First-principles data

Q: What does r²SCAN+rVV10 give for ZnAlSbTe [Pmn21]?
A: The formation energy from the elements is -0.4 eV/atom.